Calculated properties

NdCo2B2 (P21/c); DFT-r2SCAN; ΔE_hull 57 meV atom⁻¹; density of states at the Fermi level 0.44 per eV per atom; unrenormalised electronic heat capacity coefficient 5.15 mJ/(mol K²); mass per unit volume 7.56 g cm⁻³
Ca₂Rh₃Al₉ (C2/c); DFT-r2SCAN; ΔE_hull 12 meV atom⁻¹; atomisation energy per atom 4.52 eV per atom; density of states at the Fermi level 0.37 per eV per atom; unrenormalised electronic heat capacity coefficient 12.2 mJ/(mol K²); mass per unit volume 4.44 g cm⁻³
PrPd₃S₄ (Pm3̄n); DFT-r2SCAN; ΔE_hull 0.0 meV atom⁻¹; density of states at the Fermi level 0.44 per eV per atom; unrenormalised electronic heat capacity coefficient 8.24 mJ/(mol K²); mass per unit volume 6.34 g cm⁻³
Mg₃RhPd₂Ga₃ (P6̄2m); DFT-r2SCAN; ΔE_hull 34 meV atom⁻¹; atomisation energy per atom 3.61 eV per atom; density of states at the Fermi level 0.36 per eV per atom; unrenormalised electronic heat capacity coefficient 7.56 mJ/(mol K²); mass per unit volume 6.88 g cm⁻³
La₂NiGe (P2₁/m); DFT-r2SCAN; ΔE_hull 73 meV atom⁻¹; atomisation energy per atom 4.71 eV per atom; density of states at the Fermi level 0.77 per eV per atom; unrenormalised electronic heat capacity coefficient 7.24 mJ/(mol K²); mass per unit volume 6.62 g cm⁻³
Ba7InBi2O2 (I4/mmm); r2SCAN+rVV10; ΔE_hull 13 meV atom⁻¹; atomisation energy per atom 4.01 eV per atom; density of states at the Fermi level 0.12 per eV per atom; unrenormalised electronic heat capacity coefficient 3.5 mJ/(mol K²); mass per unit volume 5.98 g cm⁻³; heat of formation with spin-orbit effects included -1.588 eV per atom
K5Np2F12 (C2/m); DFT-r2SCAN; ΔE_hull 43 meV atom⁻¹; atomisation energy per atom 4.74 eV per atom; density of states at the Fermi level 0.49 per eV per atom; unrenormalised electronic heat capacity coefficient 21.8 mJ/(mol K²); mass per unit volume 4.17 g cm⁻³; heat of formation with spin-orbit effects included -3.495 eV per atom
Mg₂Pt₃Ge₂ (R3m); DFT-r2SCAN; ΔE_hull 118 meV atom⁻¹; atomisation energy per atom 4.63 eV per atom; density of states at the Fermi level 0.61 per eV per atom; unrenormalised electronic heat capacity coefficient 10.15 mJ/(mol K²); mass per unit volume 11.13 g cm⁻³; heat of formation with spin-orbit effects included -0.566 eV per atom
Mn₂CrGe (Fm3̄m); DFT-r2SCAN; ΔE_hull 68 meV atom⁻¹; atomisation energy per atom 3.52 eV per atom; density of states at the Fermi level 0.59 per eV per atom; unrenormalised electronic heat capacity coefficient 5.52 mJ/(mol K²); mass per unit volume 6.65 g cm⁻³
SrBiO₃ (R3̄c); DFT-r2SCAN; ΔE_hull 48 meV atom⁻¹; atomisation energy per atom 4.47 eV per atom; density of states at the Fermi level 0.18 per eV per atom; unrenormalised electronic heat capacity coefficient 2.15 mJ/(mol K²); mass per unit volume 7.32 g cm⁻³; heat of formation with spin-orbit effects included -1.849 eV per atom
Ba2Pd5Si4 (Cmce); DFT-r2SCAN; ΔE_hull 0.0 meV atom⁻¹; atomisation energy per atom 4.69 eV per atom; density of states at the Fermi level 0.36 per eV per atom; unrenormalised electronic heat capacity coefficient 9.3 mJ/(mol K²); mass per unit volume 6.92 g cm⁻³
HfCo₃Ga₂ (Cmmm); DFT-r2SCAN; ΔE_hull 63 meV atom⁻¹; atomisation energy per atom 4.67 eV per atom; density of states at the Fermi level 0.31 per eV per atom; unrenormalised electronic heat capacity coefficient 4.32 mJ/(mol K²); mass per unit volume 10.46 g cm⁻³; heat of formation with spin-orbit effects included -0.308 eV per atom
AuZn₃Ga (P2₁); DFT-r2SCAN; ΔE_hull 92 meV atom⁻¹; atomisation energy per atom 2.19 eV per atom; density of states at the Fermi level 0.26 per eV per atom; unrenormalised electronic heat capacity coefficient 3.00 mJ/(mol K²); mass per unit volume 9.59 g cm⁻³; heat of formation with spin-orbit effects included -0.061 eV per atom
CoPdSb₆ (C2/m); r2SCAN+rVV10; ΔE_hull 31 meV atom⁻¹; atomisation energy per atom 3.45 eV per atom; density of states at the Fermi level 0.41 per eV per atom; unrenormalised electronic heat capacity coefficient 7.76 mJ/(mol K²); mass per unit volume 7.54 g cm⁻³; heat of formation with spin-orbit effects included -0.174 eV per atom
LiPuBe₂H₈ (P3̄); DFT-r2SCAN; ΔE_hull 10 meV atom⁻¹; atomisation energy per atom 2.92 eV per atom; density of states at the Fermi level 0.05 per eV per atom; unrenormalised electronic heat capacity coefficient 1.3 mJ/(mol K²); mass per unit volume 4.21 g cm⁻³; heat of formation with spin-orbit effects included -0.311 eV per atom
BaPdAu₂In₄ (R3̄m); DFT-r2SCAN; ΔE_hull 109 meV atom⁻¹; atomisation energy per atom 3.32 eV per atom; density of states at the Fermi level 0.48 per eV per atom; unrenormalised electronic heat capacity coefficient 9.04 mJ/(mol K²); mass per unit volume 8.96 g cm⁻³; heat of formation with spin-orbit effects included -0.491 eV per atom